Ag2 Hf1 Sn4 Zr1 (space group No. 99) was studied in PET-OMat-S (machine-learned potential), where its cell volume V (8 atoms) equals 174.2 Å³ and its volume per atom equals 21.78 Å³.